We ran HSE06 hybrid DFT on Bi3 Br1 I2 Sr6 (C2/m, No. 12) and found that its unit-cell volume is 972.5 Å³ and its number of formula units Z is 2.
We ran r2SCAN meta-GGA on As1 B1 P1 Sb1 (Pmm2, No. 25) and found that its unit-cell volume is 87.06 Å³ and its number of atoms in the cell is 4.
We ran r2SCAN meta-GGA on TlYSe2 (thallium yttrium selenide) (R-3m, No. 166) and found that its unit-cell volume (hexagonal axes) is 349.8 Å³, its number of atoms in the cell is 12 and its volume per atom is 29.15 Å³.
We ran EAM (force field) on intermetallic Pd5Ag3 (Cmmm, No. 65) and found that its unit-cell volume (16 atoms) is 246.9 Å³ and its volume per atom is 15.43 Å³.